Calculated properties

beryllium monosulfide (BeS) (#136) | r2SCAN meta-GGA | S_vib at 50 K: 1.0 J/(mol K) | S_vib at 100 K: 5.4 J/(mol K) | S_vib at 200 K: 18.8 J/(mol K) | S_vib at 298 K: 31.6 J/(mol K) | S_vib at 600 K: 61.0 J/(mol K) | S_vib at 1000 K: 85.0 J/(mol K) [measured: BeS (cubic, F-43m): standard entropy 34 J/(mol K)]